{"compound": "CuPt2Se4", "space_group": "P2/m", "method": "r²SCAN+rVV10", "phonon mean free path at 50% cumulative lattice thermal conductivity at 300 K (BTE, r2SCAN) [nm]": 143.4, "four-phonon scattering rate of heat-carrying phonons normalized to their total rate at 300 K (Boltzmann equation, r2SCAN functional) [%]": 7.1}